Calculated properties

Crystal & Symmetry & System & Theory & Remark & Result & measured \\
\hline
VRhSn & No. 216 & - & LDA & - & average volume per atom 17.4 A^3/atom & - \\
CuAu$_4$Al$_2$ & No. 166 & - & r2SCAN & - & formation energy per atom -0.29 eV atom⁻¹ & - \\
Cs$_3$Br$_2$F & No. 63 & - & r2SCAN+rVV10 shifted to the HSE06 gap & - & zero-frequency electronic refractive index 1.63; high-frequency relative permittivity 2.66; 589 nm refractive index 1.65; optical anisotropy Δn in the long-wavelength limit 0.002; Δn(589 nm) 0.001; Abbe's number 41 & - \\
Ti$_6$Co$_7$ & No. 166 & - & r2SCAN & - & crystal elongation from the Wulff construction 1; Wulff shape flatness 1.036; Wulff-averaged surface energy 2.45 J m-2; energy of formation of a 5 nm nanocrystal 0.020 eV atom⁻¹; sphericity of the equilibrium crystal shape 0.98 & - \\
KS$_3$ & No. 14 & - & r2SCAN+rVV10 & - & distance to the convex hull 1 meV per atom; E$_{coh}$ 3.17 eV atom⁻¹; density ρ 2.11 g/cm3 & KS3 (phase not stated): density 2.21 g/cm³ \\
rubidium germanium tribromide & No. 33 & - & r2SCAN+rVV10 & - & C44 6.0 GPa; C55 7.1 GPa; C66 9.6 GPa & - \\
RbLi2ScCl6 & R-3 & - & r2SCAN+rVV10 & - & valence-band hole effective mass within the ab plane 2.5 m_0 & - \\
NiCu$_4$Au$_3$ & No. 139 & - & r2SCAN & - & shear modulus μ 49.7 GPa; modulus of elasticity 136 GPa; Poisson's ratio ν 0.36; density ρ 13.7 g/cm3; bulk modulus B 166 GPa; A$_U$ 0.95 & - \\
AgNi$_2$IO$_6$ & No. 146 & +2% biaxial strain in the (0001) plane & HSE06 & not the ground state & largest local spin magnetic moment μ$_{spin}$ 1.780 μ_B; strain energy per atom 7.577 meV per atom; average in-plane stress (σ$_{xx}$ + σ$_{yy}$)/2 (tensile > 0) 5.135 GPa & - \\
LaMg2Ge2 & P4/mmm & - & r2SCAN & - & bulk modulus B$_0$ 66 GPa & - \\
Zr3GaO & Cmcm & - & r2SCAN & - & average volume per atom 16.9 A^3/atom & - \\
V$_3$MoCr$_2$ & No. 123 & - & r2SCAN & - & CIELAB lightness 81; a* (CIELAB colour) -1; color parameter b* 0.00; metric chroma C*$_{ab}$ 1 & - \\
In$_4$P$_2$AsSb & No. 121 & - & r2SCAN & - & average volume per atom 28.6 A^3/atom & - \\
FeV(P$_2$O$_7$)$_2$ & No. 1 & - & r2SCAN+U & - & principal component of the electric field gradient at the iron site 1.60 ×10²¹ V/m²; (V$_{xx}$ − V$_{yy}$)/V$_{zz}$ at the Fe site 0.35; principal component of the electric field gradient at the vanadium site -3.36 ×10²¹ V/m²; (V$_{xx}$ − V$_{yy}$)/V$_{zz}$ at the V site 0.48; magnitude of the V quadrupole coupling constant 4.23 MHz; frequency of the uppermost V NQR line 0.884 MHz & - \\
Ca$_6$PtAu & No. 38 & - & r2SCAN & - & CIELAB lightness 85; a* (CIELAB colour) -2; color parameter b* 9; metric chroma C*$_{ab}$ 10 & - \\
Y$_2$RuRh$_3$Si$_4$ & No. 115 & - & r2SCAN & - & shear modulus μ 97.9 GPa; modulus of elasticity 245 GPa; Poisson's ratio ν 0.25; density ρ 7.11 g/cm3; bulk modulus B 164 GPa; A$_U$ 0.15 & - \\